When Cu5Te4 (space group Pmm2) is calculated with r2SCAN, the transport spin polarisation Pt (negative for minority spin) is 0.00 %, the minimum plasma energy ħω_p over all directions is 0.92 eV, the maximum plasma frequency over all directions is 4.95 eV, the product of bulk resistivity and electron mean free path is 19.2 10⁻¹⁶ Ω m², the ρ0λ along the optimal transport axis is 12.8 10⁻¹⁶ Ω m² and the product of bulk resistivity and mean free path along the least favourable axis is 289.0 10⁻¹⁶ Ω m². We ran r2SCAN on NdNiSb2 (space group P4/nmm) and found that its transport spin polarisation Pt (negative for minority spin) is 0.00 %, its minimum plasma energy ħω_p over all directions is 2.20 eV, its maximum plasma frequency over all directions is 4.28 eV, its product of bulk resistivity and electron mean free path is 18.6 10⁻¹⁶ Ω m², its ρ0λ along the optimal transport axis is 14.5 10⁻¹⁶ Ω m² and its product of bulk resistivity and mean free path along the least favourable axis is 42.7 10⁻¹⁶ Ω m². We ran r2SCAN on Ir2TiAl (space group I4/mmm) and found that its transport spin polarisation Pt (negative for minority spin) is 0.00 %, its minimum plasma energy ħω_p over all directions is 1.30 eV, its maximum plasma frequency over all directions is 8.22 eV, its product of bulk resistivity and electron mean free path is 15.9 10⁻¹⁶ Ω m², its ρ0λ along the optimal transport axis is 5.6 10⁻¹⁶ Ω m² and its product of bulk resistivity and mean free path along the least favourable axis is 219.7 10⁻¹⁶ Ω m². When Y4SbSe3 (space group R-3m) is calculated with r2SCAN, the transport spin polarisation Pt (negative for minority spin) is 0.00 %, the minimum plasma energy ħω_p over all directions is 3.90 eV, the maximum plasma frequency over all directions is 4.76 eV, the product of bulk resistivity and electron mean free path is 18.3 10⁻¹⁶ Ω m², the ρ0λ along the optimal transport axis is 16.4 10⁻¹⁶ Ω m² and the product of bulk resistivity and mean free path along the least favourable axis is 23.6 10⁻¹⁶ Ω m². We ran r2SCAN on Ba4Bi3O11 (space group Amm2) and found that its transport spin polarisation Pt (negative for minority spin) is 0.00 %, its minimum plasma energy ħω_p over all directions is 0.30 eV, its maximum plasma frequency over all directions is 1.60 eV, its product of bulk resistivity and electron mean free path is 83.1 10⁻¹⁶ Ω m², its ρ0λ along the optimal transport axis is 56.4 10⁻¹⁶ Ω m² and its √⟨v_F²⟩ is 2.77 10⁵ m/s. When TiGa3 (space group Pm-3m) is calculated with r2SCAN, the transport spin polarisation Pt (negative for minority spin) is 0.00 %, the minimum plasma energy ħω_p over all directions is 6.80 eV, the maximum plasma frequency over all directions is 6.80 eV, the product of bulk resistivity and electron mean free path is 8.5 10⁻¹⁶ Ω m², the ρ0λ along the optimal transport axis is 8.5 10⁻¹⁶ Ω m² and the product of bulk resistivity and mean free path along the least favourable axis is 8.5 10⁻¹⁶ Ω m². When YSi2 (space group P6/mmm) is calculated with r2SCAN, the transport spin polarisation Pt (negative for minority spin) is 0.00 %, the minimum plasma energy ħω_p over all directions is 5.37 eV, the maximum plasma frequency over all directions is 7.85 eV, the product of bulk resistivity and electron mean free path is 8.1 10⁻¹⁶ Ω m², the ρ0λ along the optimal transport axis is 6.9 10⁻¹⁶ Ω m² and the product of bulk resistivity and mean free path along the least favourable axis is 12.7 10⁻¹⁶ Ω m².